First-principles data

CoPtPdNi in Cmmm was studied in DFT-PBE, where its cell volume equals 215.0 Å³ and its number of atoms in the cell equals 16.